Calculated properties

At the r2SCAN meta-GGA level, Al1 Cs1 F6 K2 [P21/c, monoclinic] shows a mean Bader effective charge QB of Cs of 0.93 e, a mean Bader effective charge QB of K of 0.90 e, a mean Bader effective charge QB of Al of 2.64 e and a mean Bader effective charge QB of F of -0.89 e.
According to r2SCAN meta-GGA, SrCaGa4O8 [Imm2] has a mean Bader effective charge QB of Sr of 1.69 e, a mean Bader effective charge QB of Ca of 1.63 e, a mean Bader effective charge QB of Ga of 1.90 e and a mean Bader effective charge QB of O of -1.36 e.
At the r2SCAN meta-GGA level, Au5 La6 Pt1 [Immm, orthorhombic] shows a mean Bader effective charge QB of La of 1.49 e, a mean Bader effective charge QB of Pt of -1.82 e and a mean Bader effective charge QB of Au of -1.43 e.
At the r2SCAN meta-GGA level, WRh2 [Pnma] shows a mean Bader effective charge QB of W of 0.95 e and a mean Bader effective charge QB of Rh of -0.48 e.
According to r2SCAN+U+rVV10, Br4 Co1 Hg1 [P-42c, tetragonal] has a mean Bader effective charge QB of Hg of 0.70 e, a mean Bader effective charge QB of Co of 1.09 e and a mean Bader effective charge QB of Br of -0.45 e.
At the r2SCAN meta-GGA level, Pd3 V1 [Pm-3m, cubic] shows a mean Bader effective charge QB of V of 1.26 e and a mean Bader effective charge QB of Pd of -0.42 e.
At the r2SCAN meta-GGA level, Ba1 Nd2 O7 Sc2 [P42/mnm, tetragonal] shows a mean Bader effective charge QB of Ba of 1.54 e, a mean Bader effective charge QB of Nd of 2.16 e, a mean Bader effective charge QB of Sc of 2.06 e and a mean Bader effective charge QB of O of -1.43 e.
At the r2SCAN+rVV10 level, La3 S8 Tl3 U1 [R-3m, rhombohedral] shows a mean Bader effective charge QB of Tl of 0.61 e, a mean Bader effective charge QB of La of 1.91 e, a mean Bader effective charge QB of U of 2.12 e and a mean Bader effective charge QB of S of -1.21 e.
At the r2SCAN meta-GGA level, Ga2 Ge1 La1 [P4/mmm, tetragonal] shows a mean Bader effective charge QB of La of 1.29 e, a mean Bader effective charge QB of Ga of -0.29 e and a mean Bader effective charge QB of Ge of -0.72 e.
At the r2SCAN meta-GGA level, Al1 Pt6 Rh1 [P4/mmm, tetragonal] shows a mean Bader effective charge QB of Rh of 0.31 e, a mean Bader effective charge QB of Pt of -0.42 e and a mean Bader effective charge QB of Al of 2.20 e.
According to r2SCAN meta-GGA, Cu5Ga2Al [I4/mmm] has a mean Bader effective charge QB of Cu of -0.35 e, a mean Bader effective charge QB of Ga of 0.10 e and a mean Bader effective charge QB of Al of 1.55 e.
According to r2SCAN+U, F8 K1 Mo1 Pb2 [P2/m, monoclinic] has a mean Bader effective charge QB of K of 0.89 e, a mean Bader effective charge QB of Pb of 1.62 e, a mean Bader effective charge QB of Mo of 2.18 e and a mean Bader effective charge QB of F of -0.79 e.
According to r2SCAN meta-GGA, Mg1 Pt2 Sb2 Ti1 [I-42d, tetragonal] has a mean Bader effective charge QB of Mg of 1.64 e, a mean Bader effective charge QB of Ti of 1.55 e, a mean Bader effective charge QB of Pt of -1.67 e and a mean Bader effective charge QB of Sb of 0.07 e.
At the r2SCAN+rVV10 level, Al1 As2 Rb1 Zn1 [Cmme, orthorhombic] shows a mean Bader effective charge QB of Rb of 0.80 e, a mean Bader effective charge QB of Zn of 0.39 e, a mean Bader effective charge QB of Al of 2.02 e and a mean Bader effective charge QB of As of -1.61 e.
At the r2SCAN+rVV10 level, Br1 S1 Sc1 [Pmmn, orthorhombic] shows a mean Bader effective charge QB of Sc of 1.89 e, a mean Bader effective charge QB of S of -1.25 e and a mean Bader effective charge QB of Br of -0.65 e.
At the r2SCAN meta-GGA level, 2H-calcium digermanide shows a mean Bader effective charge QB of Ca of 1.38 e and a mean Bader effective charge QB of Ge of -0.69 e.